PET-MAD-S 1.6 (machine-learned potential) run on Pb2SnSTe2 [I4/mmm] finished: unit cell volume (Z = 2) = 383.5 Å³
PBE run on tetragonal CsFe₂As₂ (cesium iron arsenide) [I4/mmm] finished: unit cell volume = 234.6 Å³, number of atoms in the cell = 10